DFT results

At the HSE06 hybrid DFT level, Zn2MnNpO6 [R-3, No. 148] shows a calculated E_gap of 1.5 eV.
According to HSE06 hybrid DFT, La3YO6 [R-3, No. 148] has a calculated E_gap of 5.4 eV.
According to GW (G0W0 from r²SCAN), Bi2(SO4)(TeO3)2 [C2/c] has a calculated E_gap of 5.5 eV.
According to HSE06 hybrid DFT, Al2SSe2 [I41md, No. 109] has a calculated E_gap of 3.6 eV.
According to r2SCAN meta-GGA, Sr2Pd5Ge4 [Cmce, No. 64] has a calculated E_gap of 0.0 eV.
At the r²SCAN+rVV10 level, Ge2SbS3 [P21/m, No. 11] shows a calculated E_gap of 0.0 eV.
At the HSE12+SOC level, the VIr5(100) surface [Cmmm, No. 65] (3.8 Å film) shows a calculated E_gap of 0.0 eV.
At the HSE06 hybrid DFT level, a randomly mixed alloy of Hf0.938V0.062O2 [P21/c, No. 14] shows a calculated E_gap of 3.1 eV.